Calculations on Ca2MnRh4Sb3 in P-4m2 with r2SCAN meta-GGA yield an energy above the convex hull of 39 meV atom⁻¹, a cohesion energy of 4.42 eV per atom, a D(EF) of 0.50 per eV per atom, a γ_band of 11.7 mJ/(mol K²), a theoretical density of 7.46 g/cm3 and a formation energy with SOC of -0.738 eV per atom.
Calculations on BaInGa in P4/nmm with r2SCAN meta-GGA yield an energy above the convex hull of 76 meV atom⁻¹, a cohesion energy of 2.97 eV per atom, a D(EF) of 0.15 per eV per atom, a γ_band of 1.05 mJ/(mol K²) and a theoretical density of 5.79 g/cm3.
Calculations on Ba2AgAu4Sn3 in P-4m2 with r2SCAN meta-GGA yield an energy above the convex hull of 4 meV atom⁻¹, a cohesion energy of 3.64 eV per atom, a D(EF) of 0.39 per eV per atom, a γ_band of 9.3 mJ/(mol K²), a theoretical density of 9.82 g/cm3 and a formation energy with SOC of -0.605 eV per atom.
Calculations on Y3Fe2Co6Ni in R-3m with r2SCAN meta-GGA yield an energy above the convex hull of 83 meV atom⁻¹, a cohesion energy of 4.68 eV per atom, a D(EF) of 0.67 per eV per atom, a γ_band of 19.1 mJ/(mol K²) and a theoretical density of 7.37 g/cm3.
Calculations on Ti6CP2 in C2/m with r2SCAN meta-GGA yield an energy above the convex hull of 22 meV atom⁻¹, a cohesion energy of 5.75 eV per atom, a D(EF) of 0.70 per eV per atom, a γ_band of 14.76 mJ/(mol K²) and a theoretical density of 4.73 g/cm3.
With r2SCAN meta-GGA, we obtain for Sc2FePt9 in P4/mmm an energy above the convex hull of 4 meV atom⁻¹, a cohesion energy of 6.16 eV per atom, a D(EF) of 0.62 per eV per atom, a γ_band of 17.6 mJ/(mol K²), a theoretical density of 17.09 g/cm3 and a formation energy with SOC of -0.813 eV per atom.
With r2SCAN meta-GGA, we obtain for SrRu4Ge6 in I-42m an energy above the convex hull of 106 meV atom⁻¹, a cohesion energy of 4.88 eV per atom, a D(EF) of 0.30 per eV per atom, a γ_band of 7.7 mJ/(mol K²) and a theoretical density of 7.85 g/cm3.
With r2SCAN meta-GGA, we obtain for Y3Ni8Ag in R3m an energy above the convex hull of 18 meV atom⁻¹, a cohesion energy of 4.69 eV per atom, a D(EF) of 0.67 per eV per atom, a γ_band of 18.8 mJ/(mol K²) and a theoretical density of 8.07 g/cm3.
With r2SCAN+rVV10, we obtain for Dy2Sb5 in P21/m (remark: 4f levels left out) an energy above the convex hull of 13 meV atom⁻¹, a D(EF) of 0.22 per eV per atom, a γ_band of 3.57 mJ/(mol K²), a theoretical density of 7.90 g/cm3 and a formation energy with SOC of -0.782 eV per atom.
Calculations on ScNb5Mo6 in Immm with r2SCAN meta-GGA yield an energy above the convex hull of 92 meV atom⁻¹, a cohesion energy of 5.86 eV per atom, a D(EF) of 0.88 per eV per atom, a γ_band of 24.7 mJ/(mol K²) and a theoretical density of 8.90 g/cm3.
With r2SCAN meta-GGA, we obtain for Sc4Co3Rh in Pmmm an energy above the convex hull of 4 meV atom⁻¹, a cohesion energy of 4.95 eV per atom, a D(EF) of 0.27 per eV per atom, a γ_band of 5.04 mJ/(mol K²) and a theoretical density of 6.04 g/cm3.
With r2SCAN meta-GGA, we obtain for TiV5Mo6 in Immm an energy above the convex hull of 27 meV atom⁻¹, a cohesion energy of 5.26 eV per atom, a D(EF) of 0.88 per eV per atom, a γ_band of 24.8 mJ/(mol K²) and a theoretical density of 8.39 g/cm3.